First-principles data

We ran Boltzmann equation in the hybrid HSE06 on SrCeCu2O4 in C2/m (temperature: 300, grain: 50) and found that its mean lattice thermal conductivity at 300 K by the Boltzmann equation in HSE06 is 11.69 W/(m K), its lattice thermal conductivity in its worst direction at 300 K by the Boltzmann equation in HSE06 is 8.50 W/(m K), its ratio of the best direction's lattice thermal conductivity to the worst's at 300 K by the Boltzmann equation in HSE06 is 1.93, its mean width of the phonons, as a share of their frequency, at 300 K by the Boltzmann equation in HSE06 is 2.27 %, its share of the lattice thermal conductivity that is tunnelling between modes at 300 K by the Boltzmann equation in HSE06 is 1.48 % and its mean lattice thermal conductivity in HSE06 at 300 K in grains of 50 nm is 4.5 W/(m K).
We ran Boltzmann equation in the hybrid HSE06 on Sc4C3 in I-43d (temperature: 300) and found that its mean lattice thermal conductivity at 300 K by the Boltzmann equation in HSE06 is 11.76 W/(m K), its lattice thermal conductivity in its worst direction at 300 K by the Boltzmann equation in HSE06 is 11.76 W/(m K), its ratio of the best direction's lattice thermal conductivity to the worst's at 300 K by the Boltzmann equation in HSE06 is 1.00, its mean width of the phonons, as a share of their frequency, at 300 K by the Boltzmann equation in HSE06 is 1.00 % and its share of the lattice thermal conductivity that is tunnelling between modes at 300 K by the Boltzmann equation in HSE06 is 6.00 %.
When orthorhombic Mg2 Te3 Zn1 in Cmc2_1 (temperature: 300, grain: 20) is calculated with Boltzmann equation in the hybrid HSE06, the mean lattice thermal conductivity at 300 K by the Boltzmann equation in HSE06 is 9.58 W/(m K), the lattice thermal conductivity in its worst direction at 300 K by the Boltzmann equation in HSE06 is 8.69 W/(m K), the ratio of the best direction's lattice thermal conductivity to the worst's at 300 K by the Boltzmann equation in HSE06 is 1.23, the mean width of the phonons, as a share of their frequency, at 300 K by the Boltzmann equation in HSE06 is 1.04 %, the share of the lattice thermal conductivity that is tunnelling between modes at 300 K by the Boltzmann equation in HSE06 is 0.87 % and the mean lattice thermal conductivity in HSE06 at 300 K in grains of 20 nm is 1.92 W/(m K).
When AuGaO2 in P63/mmc (temperature: 300) is calculated with Boltzmann equation in the hybrid HSE06, the mean lattice thermal conductivity at 300 K by the Boltzmann equation in HSE06 is 23.67 W/(m K), the lattice thermal conductivity in HSE06 at 300 K in the worst direction is 19.79 W/(m K), the ratio of the lattice thermal conductivity in HSE06 at 300 K in the best direction to that in the worst is 1.6, the mean width of the phonons, as a share of their frequency, in HSE06 at 300 K is 1.5 % and the share of the lattice thermal conductivity that is tunnelling between modes at 300 K by the Boltzmann equation in HSE06 is 0.66 %.